- ZrGe2 (P6222): OFR2 unit cell volume (Z = 3) 160.4 Å³
- CsTlCu2Br2Cl2 (C2, #5): BEEF-vdW volume of the unit cell (Z = 2) 602.4 Å³
- K3OBr (P4/mbm, #127): PET-OMAD-S+D3(BJ) (machine-learned potential) unit cell volume (10 atoms) 258.2 Å³
- B2 RhAl (Pm-3m): PET-MAD-S 1.6 (machine-learned potential) cell volume V 26.48 Å³, number of formula units Z 1
- Cd5Sn3Se8 (R-3m, #166): HSE cell volume V (hexagonal axes, Z = 3) 1180 Å³
- Ca6HfSe2S6 (Fm-3m, #225): MACE-MPA-0 (machine-learned potential) unit cell volume (60 atoms) 1530 Å³
- Y4PdO7 (C2/m, #12): GGA-PBEsol unit cell volume (24 atoms) 311.8 Å³
- LaSc2Cu (P4mm, #99): SevenNet-l3i5 (machine-learned potential) conventional cell volume 97.80 Å³, number of formula units Z 1, volume per atom 24.45 Å³
- Mg3ZnTe4 (R-3m, #166): WC unit cell volume (hexagonal axes) 617.9 Å³, number of formula units Z 3, volume per atom 25.75 Å³
- Ni2FeS2 (C2): r²SCAN volume of the conventional unit cell 137.9 Å³, number of atoms in the cell 10
- MoNi (P4/nmm, #129): r²SCAN cell volume V 52.04 Å³, number of formula units Z 2
- Rb2LiGaF6 (R-3m): r²SCAN unit-cell volume (hexagonal axes) 838.2 Å³, number of atoms in the cell 60